Computed values

When rhombohedral Al$_3$Ge$_3$Sr (space group R$\bar{3}$) is calculated with r²SCAN, the cell volume V (hexagonal axes) is 1024 Å³ and the number of atoms in the cell is 42.

We ran GGA-PBEsol on rock-salt strontium sulfide and found that its cell volume V (Z = 4) is 212.6 Å³.

We ran r²SCAN on orthorhombic Al$_5$PRu$_6$ (space group Immm) and found that its cell volume V is 311.8 Å³ and its number of formula units Z is 2.

We ran EAM (force field) on Co4Ag3 (space group R-3m) and found that its cell volume V (hexagonal axes, 21 atoms) is 291.5 Å³.

We ran MACE-MPA-0 (machine-learned potential) on cubic BaO$_6$SrWZn (space group F$\bar{4}$3m) and found that its cell volume V (Z = 4) is 543.3 Å³ and its volume per atom is 13.58 Å³.

We ran GGA-PBEsol on Ni5S8 (space group C2/m) and found that its cell volume V (Z = 2) is 372.4 Å³ and its volume per atom is 14.32 Å³.

When orthorhombic ordered TaGe$_{0.5}$Si$_{1.5}$ (space group Amm2) is calculated with GGA-PBEsol, the cell volume V (12 atoms) is 177.4 Å³ and the volume per atom is 14.79 Å³.

When orthorhombic As$_2$BaMg$_2$ (space group Pnma) is calculated with r²SCAN, the cell volume V is 525.4 Å³ and the number of atoms in the cell is 20.

We ran PET-OMAD-S (machine-learned potential) on orthorhombic BRe (space group Cmcm) and found that its cell volume V is 79.73 Å³, its number of atoms in the cell is 8 and its volume per atom is 9.966 Å³.

We ran r²SCAN on Pt2CuAu (space group R-3m) and found that its cell volume V (hexagonal axes, Z = 3) is 180.1 Å³.

When monoclinic BFeMn (space group C2/m) is calculated with r²SCAN, the cell volume V (Z = 4) is 113.2 Å³.

When W3Sn (space group Pm-3n) is calculated with SG4, the cell volume V is 132.3 Å³, the number of formula units Z is 2 and the volume per atom is 16.54 Å³.